Simulation summary

* ScMgSbTe [#186], (10-13) slab: r2SCAN+rVV10 (remark: may be polar) γ_surf 0.78 J/m²
* melt-quenched amorphous (Al2O3)0.379(MgO)0.428(SiO2)0.193: a learned potential mass density 2.787 g cm⁻³, atom density 82.81 atoms/nm³, mean cationic coordination number 4.40
* Na2Cu2F5 (sodium copper fluoride) [#12]: HSE06 calculated band gap Eg 0.00 eV
* TiSnGeO6 [#163]: r2SCAN ab-plane hole mass 10 m_e, hole effective mass along c 0.93 m_e
* Cu2Si2O5 [P2/c]: r2SCAN+U+rVV10 ρ 3.51 g cm⁻³, formation energy with respect to competing phases 79 meV per atom
* MoN on 4H-SiC(000-1): r2SCAN with HSE06 band edges (remark: this method failed its lab check) electron barrier height 0.11 eV, hole barrier height 3.02 eV
* Ca6CuSb2 (calcium copper antimonide) [#189]: r2SCAN+rVV10 ε2^inter(0.5 eV) 15, ε2^inter(0.75 eV) 20, ε2^inter(1 eV) 22, ε2^inter(1.25 eV) 31, ε2^inter(1.5 eV) 15, ε2^inter(2 eV) 7.3
* Fe5B3 (iron boride) [#140], double counting: fixed, kelvin: 600: r2SCAN+DMFT at 600 K with a fixed double counting, paramagnetic Eg (DMFT, paramagnetic) 0.0 eV, max. long-lived local moment mz (DMFT, PM phase) 0.86 Bohr magnetons, largest DMFT instantaneous local moment m_inst along the spin quantisation axis 1.93 Bohr magnetons
* Y8CSe3S4 [#166]: r2SCAN density of states at the Fermi level 0.40 per eV per atom
* Ga5AlN6 (gallium aluminum nitride) [#65], biaxially strained by +2% in the (001) plane: PBEsol V/N 9.4 Å³/atom
* amorphous SiO2/largely crystalline HfO2 stack with an Dy–Na oxide layer, 75% Dy and 25% Na: r2SCAN (remark: a learned potential made the glass) Vth shift -0.840 V, thickness increase 2.263 angstrom, energy per cation relative to the crystalline oxide -0.407 eV
* LaHg2 [P6/mmm]: r2SCAN elastic constant C11 125 GPa, elastic constant C12 48.8 GPa, elastic constant C13 43.3 GPa, elastic constant C33 53.1 GPa, elastic constant C44 20.6 GPa
* intermetallic Cu4AgZn2 [#71]: r2SCAN unscreened Drude plasma energy 7.67 eV, minimum unscreened plasma energy over polarizations 6.39 eV, ħω of the lowest plasmon 10.78 eV, Q_LSP (−ε′/ε″) at 633 nm 1.5, percentage of solar radiation absorbed by an opaque slab 21 %, VLT (10 nm film) 38 %
* RbNa2Au3As2 (rubidium sodium gold arsenide) [#166]: r2SCAN+rVV10 E(VB) − E(VB−1) 0.00 eV
* I4/mmm In(101) on P63/mmc InGaO3(0001): r2SCAN+rVV10 (remark: this method failed a lab check: work of separation) ideal work of separation 0.642 J/m²
* Y2Co5P2 (yttrium cobalt phosphide) [#123]: PBEsol B0 144 GPa
* Sr2CuSiH [P63/mmc]: r2SCAN+rVV10 E_f -0.42 eV per atom
* La2InH (lanthanum indium hydride) [#129], spin-orbit: if heavy: r2SCAN with the coupling to phonons (remark: relaxed again to a volume 9% larger than its try's) Sommerfeld coefficient γ (r2SCAN, SOC-corrected where applicable) 4.20 mJ/(mol K²)
* Bi3O4Cl [#15]: RPBE E_f -1.12 eV per atom
* NaLuS2 (sodium lutetium sulfide) [#166]: PBEsol E_f -1.85 eV per atom
* Pb2CdO2Cl2 [#12], at T = 300 K: r2SCAN+rVV10 frequency below which phonons contribute 50% of κL 33 1/cm, frequency below which phonons contribute 90% of κL 143 1/cm
* beta-B2O3 [Cmc21], S on O's site, site 4a at 0 0.25 0.93, in the growth that favours it most: r2SCAN with HSE06 band edges formation energy (EF = Eg/2) 2.10 eV
* hexagonal Mg(0001) grown on orthorhombic PtSi(101): r2SCAN+rVV10 ideal work of separation 2.60 J/m², shortest distance across the interface 2.68 angstrom, contact potential difference Φ(Mg) − Φ(PtSi) -1.20 eV
* C4H10 [#14]: HSE06+D3 (remark: doubtful) me* 1.95 m_e